{"compound": "amorphous Se62As17Ge11Si10", "method": "r²SCAN", "remark": "a learned potential made the glass", "total dielectric constant (electronic + ionic)": 7.594}
{"compound": "amorphous Si oxynitride with 39% N", "method": "r²SCAN", "remark": "a learned potential made the glass", "total dielectric constant (electronic + ionic)": 5.84}
{"compound": "amorphous Al0.54Si0.46O1.39N0.23", "method": "r²SCAN", "remark": "a learned potential made the glass", "total dielectric constant (electronic + ionic)": 6.588}
{"compound": "amorphous Nb2O5-SiO2 (molar ratio 43.9:56.1)", "method": "r²SCAN", "remark": "a learned potential made the glass", "total dielectric constant (electronic + ionic)": 12.117}